Computed values

With r2SCAN+U, we obtain for Mg6CrVO8 (space group P4/mmm) an imaginary part of the interband dielectric function at 3 eV of 0.18 and an imaginary part of the interband dielectric function at 5 eV of 0.28.
With DFT-r2SCAN, we obtain for YTaB4 (space group P6/mmm) an imaginary part of the interband dielectric function at 0.5 eV of 24, an imaginary part of the interband dielectric function at 0.75 eV of 26, an imaginary part of the interband dielectric function at 1 eV of 29, an imaginary part of the interband dielectric function at 1.25 eV of 27, an imaginary part of the interband dielectric function at 1.5 eV of 25 and an imaginary part of the interband dielectric function at 2 eV of 22.
Calculations on Sr2CoGaN (space group P4/mmm) with DFT-r2SCAN yield an imaginary part of the interband dielectric function at 0.5 eV of 30, an imaginary part of the interband dielectric function at 0.75 eV of 36, an imaginary part of the interband dielectric function at 1 eV of 38, an imaginary part of the interband dielectric function at 1.25 eV of 20, an imaginary part of the interband dielectric function at 1.5 eV of 11 and an imaginary part of the interband dielectric function at 2 eV of 8.5.
Calculations on Hf3Cu4Si2 (space group P-62m) with DFT-r2SCAN yield an imaginary part of the interband dielectric function at 3 eV of 16 and an imaginary part of the interband dielectric function at 5 eV of 10.
With DFT-r2SCAN, we obtain for Sc6Al2N (space group Fm-3m) an imaginary part of the interband dielectric function at 0.5 eV of 63, an imaginary part of the interband dielectric function at 0.75 eV of 27, an imaginary part of the interband dielectric function at 1 eV of 9.4, an imaginary part of the interband dielectric function at 1.25 eV of 23, an imaginary part of the interband dielectric function at 1.5 eV of 27 and an imaginary part of the interband dielectric function at 2 eV of 13.
Calculations on Sr2PtAs3 (space group Fmmm) with r2SCAN+rVV10 yield an imaginary part of the interband dielectric function at 3 eV of 13 and an imaginary part of the interband dielectric function at 5 eV of 7.1.
With DFT-r2SCAN, we obtain for Zr2Pt9Ga (space group P4/mmm) an imaginary part of the interband dielectric function at 3 eV of 24 and an imaginary part of the interband dielectric function at 5 eV of 9.7.
Calculations on La2MgPd3Sn4 (space group P-4m2) with DFT-r2SCAN yield an imaginary part of the interband dielectric function at 3 eV of 11 and an imaginary part of the interband dielectric function at 5 eV of 8.1.
With DFT-r2SCAN, we obtain for MnCoRhAl (space group F-43m) an imaginary part of the interband dielectric function at 3 eV of 15 and an imaginary part of the interband dielectric function at 5 eV of 7.0.
With DFT-r2SCAN, we obtain for TaAlGe (space group F222) an imaginary part of the interband dielectric function at 3 eV of 12 and an imaginary part of the interband dielectric function at 5 eV of 18.
With DFT-r2SCAN, we obtain for Zr5Hg3 (space group P4/mmm) an imaginary part of the interband dielectric function at 0.5 eV of 58, an imaginary part of the interband dielectric function at 0.75 eV of 37, an imaginary part of the interband dielectric function at 1 eV of 34, an imaginary part of the interband dielectric function at 1.25 eV of 27, an imaginary part of the interband dielectric function at 1.5 eV of 25 and an imaginary part of the interband dielectric function at 2 eV of 19.
With DFT-r2SCAN, we obtain for Pd3Cu2Al (space group Cmmm) an imaginary part of the interband dielectric function at 3 eV of 9.5 and an imaginary part of the interband dielectric function at 5 eV of 4.7.